Within DFT-r2SCAN, orthorhombic Mn<sub>5</sub>B<sub>6</sub> [Cmmm] is found to have a CIELAB lightness of 77, a CIELAB red-green coordinate a* of 0.00, a CIE 1976 b* coordinate of 3 and a CIELAB chroma C* of 3.
hexagonal Co<sub>3</sub>Ru [P6<sub>3</sub>/mmc] was studied in DFT-r2SCAN, where its CIELAB lightness equals 84, its CIELAB red-green coordinate a* equals 1, its CIE 1976 b* coordinate equals -4 and its CIELAB chroma C* equals 4.
trigonal La<sub>3</sub>PTe<sub>2</sub> [P-3m1] was studied in r2SCAN+rVV10, where its CIELAB lightness equals 51, its CIELAB red-green coordinate a* equals -5, its CIE 1976 b* coordinate equals -12 and its CIELAB chroma C* equals 13.
Within DFT-r2SCAN, tetragonal NbRh<sub>3</sub>Ga<sub>2</sub> [P4/mmm] is found to have a CIELAB lightness of 80, a CIELAB red-green coordinate a* of -1, a CIE 1976 b* coordinate of 6 and a CIELAB chroma C* of 6.
hexagonal TiNbGaN [P-6m2] was studied in DFT-r2SCAN, where its CIELAB lightness equals 79, its CIELAB red-green coordinate a* equals -6, its CIE 1976 b* coordinate equals 0.00 and its CIELAB chroma C* equals 6.
Within DFT-r2SCAN, YHg3 [P63/mmc] is found to have a CIELAB lightness of 84, a CIELAB red-green coordinate a* of 3, a CIE 1976 b* coordinate of 5 and a CIELAB chroma C* of 6.
hexagonal Gd<sub>2</sub>CBr [P6<sub>3</sub>/mmc] was studied in DFT-r2SCAN, where its CIELAB lightness equals 55, its CIELAB red-green coordinate a* equals 5, its CIE 1976 b* coordinate equals -9 and its CIELAB chroma C* equals 10.
Within DFT-r2SCAN, tetragonal CaPd<sub>2</sub>AsP [I4mm] is found to have a CIELAB lightness of 75, a CIELAB red-green coordinate a* of -1, a CIE 1976 b* coordinate of 8 and a CIELAB chroma C* of 8.
PtInGe [C2/m] was studied in DFT-r2SCAN, where its CIELAB lightness equals 79, its CIELAB red-green coordinate a* equals 2, its CIE 1976 b* coordinate equals 3 and its CIELAB chroma C* equals 4.
orthorhombic MgMn<sub>4</sub>P<sub>2</sub> [Cmmm] was studied in DFT-r2SCAN, where its CIELAB lightness equals 73, its CIELAB red-green coordinate a* equals 6, its CIE 1976 b* coordinate equals 4 and its CIELAB chroma C* equals 7.
Within DFT-r2SCAN, Ca3Ag4 [R-3] is found to have a CIELAB lightness of 89, a CIELAB red-green coordinate a* of 0.00, a CIE 1976 b* coordinate of 4 and a CIELAB chroma C* of 4.
trigonal ScCu<sub>8</sub>Ga<sub>3</sub> [P3m1] was studied in DFT-r2SCAN, where its CIELAB lightness equals 88, its CIELAB red-green coordinate a* equals -3, its CIE 1976 b* coordinate equals 6 and its CIELAB chroma C* equals 6.
tetragonal Ca<sub>5</sub>Pd<sub>3</sub> [I4/mcm] was studied in DFT-r2SCAN, where its CIELAB lightness equals 78, its CIELAB red-green coordinate a* equals 6, its CIE 1976 b* coordinate equals 7 and its CIELAB chroma C* equals 9.
Within r2SCAN+rVV10, NiPdTe4 [P2/m] is found to have a CIELAB lightness of 88, a CIELAB red-green coordinate a* of -1, a CIE 1976 b* coordinate of 4 and a CIELAB chroma C* of 5.
monoclinic Ca<sub>3</sub>Al<sub>2</sub> [C2/c] was studied in DFT-r2SCAN, where its CIELAB lightness equals 83, its CIELAB red-green coordinate a* equals 0.00, its CIE 1976 b* coordinate equals 4 and its CIELAB chroma C* equals 4.
Within DFT-r2SCAN, cubic Sc<sub>3</sub>Al<sub>3</sub>C [Fd-3m] is found to have a CIELAB lightness of 78, a CIELAB red-green coordinate a* of -3, a CIE 1976 b* coordinate of -2 and a CIELAB chroma C* of 3.
orthorhombic LaAu<sub>3</sub>Bi [Cmcm] was studied in DFT-r2SCAN, where its CIELAB lightness equals 81, its CIELAB red-green coordinate a* equals -1, its CIE 1976 b* coordinate equals 7 and its CIELAB chroma C* equals 7.
hexagonal Hf<sub>4</sub>Ti<sub>3</sub> [P6<sub>3</sub>/m] was studied in DFT-r2SCAN, where its CIELAB lightness equals 81, its CIELAB red-green coordinate a* equals -1, its CIE 1976 b* coordinate equals 3 and its CIELAB chroma C* equals 3.
tetragonal TiPd<sub>12</sub>In<sub>3</sub> [P4/mmm] was studied in DFT-r2SCAN, where its CIELAB lightness equals 85, its CIELAB red-green coordinate a* equals 0.00, its CIE 1976 b* coordinate equals 6 and its CIELAB chroma C* equals 6.
rhombohedral BaIn<sub>2</sub>Sn<sub>9</sub> [R-3m] was studied in DFT-r2SCAN, where its CIELAB lightness equals 88, its CIELAB red-green coordinate a* equals 1, its CIE 1976 b* coordinate equals -3 and its CIELAB chroma C* equals 3.
hexagonal ScHfPt<sub>4</sub>Al<sub>2</sub> [P-6m2] was studied in DFT-r2SCAN, where its CIELAB lightness equals 69, its CIELAB red-green coordinate a* equals 8, its CIE 1976 b* coordinate equals -1 and its CIELAB chroma C* equals 8.
hexagonal ScZrCd<sub>6</sub> [P-6m2] was studied in DFT-r2SCAN, where its CIELAB lightness equals 76, its CIELAB red-green coordinate a* equals 3, its CIE 1976 b* coordinate equals 1 and its CIELAB chroma C* equals 3.
ScNiRu [Imma] was studied in DFT-r2SCAN, where its CIELAB lightness equals 84, its CIELAB red-green coordinate a* equals 0.00, its CIE 1976 b* coordinate equals 1 and its CIELAB chroma C* equals 1.
monoclinic SrPtAu<sub>11</sub> [C2/m] was studied in DFT-r2SCAN, where its CIELAB lightness equals 80, its CIELAB red-green coordinate a* equals 2, its CIE 1976 b* coordinate equals 7 and its CIELAB chroma C* equals 7.
Within DFT-r2SCAN, ScRhAl5 [P4/mmm] is found to have a CIELAB lightness of 78, a CIELAB red-green coordinate a* of -1, a CIE 1976 b* coordinate of 3 and a CIELAB chroma C* of 3.
Within DFT-r2SCAN, Rh4AuAl5 [P4/mmm] is found to have a CIELAB lightness of 77, a CIELAB red-green coordinate a* of 3, a CIE 1976 b* coordinate of 9 and a CIELAB chroma C* of 10.
tetragonal YPt<sub>2</sub>O<sub>4</sub> [I4<sub>1</sub>/a] was studied in DFT-r2SCAN, where its CIELAB lightness equals 43, its CIELAB red-green coordinate a* equals 18, its CIE 1976 b* coordinate equals -4 and its CIELAB chroma C* equals 19.
SrNiIrAs2 [I-4m2] was studied in DFT-r2SCAN, where its CIELAB lightness equals 69, its CIELAB red-green coordinate a* equals 7, its CIE 1976 b* coordinate equals 6 and its CIELAB chroma C* equals 9.
monoclinic Bi<sub>3</sub>O<sub>5</sub> [C2/m] was studied in DFT-r2SCAN, where its CIELAB lightness equals 49, its CIELAB red-green coordinate a* equals 0.00, its CIE 1976 b* coordinate equals -6 and its CIELAB chroma C* equals 6.
tetragonal PrAuSb<sub>2</sub> [P4/nmm] was studied in r2SCAN+rVV10, where its CIELAB lightness equals 79, its CIELAB red-green coordinate a* equals -1, its CIE 1976 b* coordinate equals -1 and its CIELAB chroma C* equals 1.
cubic Sr<sub>4</sub>Sb<sub>3</sub> [I-43d] was studied in r2SCAN+rVV10, where its CIELAB lightness equals 62, its CIELAB red-green coordinate a* equals -7, its CIE 1976 b* coordinate equals -11 and its CIELAB chroma C* equals 13.
Within DFT-r2SCAN, tetragonal Sr<sub>2</sub>CuGa<sub>3</sub>Al<sub>4</sub> [P-4m2] is found to have a CIELAB lightness of 79, a CIELAB red-green coordinate a* of 2, a CIE 1976 b* coordinate of -2 and a CIELAB chroma C* of 2.